Crystal  Symmetry  System  Method  Result
C6H6CdN10O2S  P-1, #2  -  r2SCAN+rVV10  field gradient Vzz (Cd) 3.78 ×10²¹ V/m²; field gradient's asymmetry (Cd) 0.62; field gradient Vzz (S) -7.67 ×10²¹ V/m²; field gradient's asymmetry (S) 0.37; quadrupole coupling size (S) 12.9 MHz; highest NQR line (S) 6.58 MHz
Ba5Mg3  P4/mmm, #123  -  r²SCAN  magnetisation 0.009 T; spin polarisation at Fermi level 4 %
ZrCuZn5  Pnma, #62  -  r²SCAN  shear modulus 43 GPa; Young's modulus 115 GPa
SrYb2(PO4)2·2H2O  C2/m, #12  -  r²SCAN  energy of formation -2.4 eV/atom
Ba3Te2S  P-3m1  -  r2SCAN+rVV10  mean phonon frequency (Ba) 84 cm-1; mean phonon frequency (Te) 86 cm-1; mean phonon frequency (S) 158 cm-1
ScPdAs  P21/m  -  r²SCAN  electrons per atom (filled shells, As 4p) 3.9; band centre from the Fermi level (filled shells, As 4p) -4.16 eV
CaSnO2S  P4mm, #99  T/K = 600  r²SCAN  median free path (heat carriers) 19 nm; median speed (heat carriers) 3.1 km/s; median lifetime (heat carriers) 5.6 ps
MgPd4Au3  I4/mmm  (114) surface, ending in MgPd4Au3 over MgPd4Au3  r²SCAN  tensile surface stress averaged over directions 2.2 N/m
CrCo2  Cmcm  -  r²SCAN  bulk modulus 143 GPa
InCr5S8  C2/m  -  r²SCAN  bulk modulus 62 GPa
Mg3MoN4  C2/m, #12  -  r²SCAN  mean Bader basin volume (Mg) 5.0 Å³; mean Bader basin volume (Mo) 11.0 Å³; mean Bader basin volume (N) 17.8 Å³
CoAlO3  R3c, #161  temperature: 300  Boltzmann equation in r2SCAN  mean lattice thermal conductivity at 300 K by the Boltzmann equation in r2SCAN 60.35 W/(m K); lattice thermal conductivity in its worst direction at 300 K by the Boltzmann equation in r2SCAN 56.30 W/(m K); ratio of the best direction's lattice thermal conductivity to the worst's at 300 K by the Boltzmann equation in r2SCAN 1.22; mean width of the phonons, as a share of their frequency, at 300 K by the Boltzmann equation in r2SCAN 0.39 %; share of the lattice thermal conductivity that is tunnelling between modes at 300 K by the Boltzmann equation in r2SCAN 0.37 %